First-principles data

Calculations on ZnCr2O4 (Fd-3m) with r2SCAN+U yield an elastic tensor component C33 of 280 GPa, an elastic tensor component C44 of 93.2 GPa and an elastic tensor component C66 of 93.2 GPa.